DFT results

Within optB86b-vdW, NdTe2Se (Cmcm) (remark: 4f moments left out) is found to have a net magnetization of 0.00 μ_B/atom.
Within r2SCAN+rVV10, Li2AgBiSe3 (Cc, #9) is found to have a net magnetization of 0.00 μ_B/atom.
Within r2SCAN+rVV10, CaSe7O15 (Pm, #6) is found to have a net magnetization of 0.00 μ_B/atom.
ThCl2F2 (I4/m, #87) was studied in r2SCAN+rVV10, where its net magnetization equals 0.00 μ_B/atom.